DFT results

PET-OMAD-S+D3(BJ) (machine-learned potential) run on HfSi2C3 in P6_3mc finished: conventional cell volume = 142.7 Å³, number of formula units Z = 2
PBEsol run on Ta2VMnCo2 in C2/m finished: conventional cell volume (12 atoms) = 154.8 Å³, volume per atom = 12.90 Å³
SevenNet-0 (machine-learned potential) run on CoF2 (cobaltous fluoride) in P4_2/mnm finished: conventional cell volume (6 atoms) = 72.80 Å³, volume per atom = 12.13 Å³
PBEsol run on Zn4HgSSe4 in I-4m2 finished: conventional cell volume = 458.6 Å³, number of formula units Z = 2
PBE run on SnAgSm in P6_3mc finished: conventional cell volume (6 atoms) = 149.9 Å³
r²SCAN run on Zr2NiSi2 in P4/mbm finished: conventional cell volume (Z = 2) = 160.6 Å³
LDA run on Sc2AsPS8 in P1 finished: conventional cell volume = 248.2 Å³, number of formula units Z = 1
r²SCAN run on Sc3GeTe2 in Fddd finished: conventional cell volume = 2311 Å³, number of formula units Z = 16
PBEsol run on A15 V3Ir in Pm-3n finished: conventional cell volume = 105.7 Å³, number of atoms in the cell = 8
r²SCAN run on YNiO3 in Pnma finished: conventional cell volume (20 atoms) = 210.0 Å³, volume per atom = 10.50 Å³
PBE+U run on UMnCd2O6 in C2/c finished: conventional cell volume = 590.8 Å³, number of atoms in the cell = 40
PBEsol run on ZnNi4La in P-6m2 finished: conventional cell volume (6 atoms) = 85.68 Å³
r²SCAN+D3(BJ) run on AlIn2ScN4 in I-4 finished: conventional cell volume (16 atoms) = 219.1 Å³, volume per atom = 13.70 Å³
r²SCAN run on Zn2EuP2 in P-3m1 finished: conventional cell volume (5 atoms) = 98.30 Å³
PBEsol+D3(BJ) run on AlGaSb2 in P-4m2 finished: conventional cell volume = 111.9 Å³, number of formula units Z = 1, volume per atom = 27.97 Å³
PBEsol run on Ca3VO4 in Cmmm (remark: not the ground state) finished: conventional cell volume = 196.9 Å³, number of atoms in the cell = 16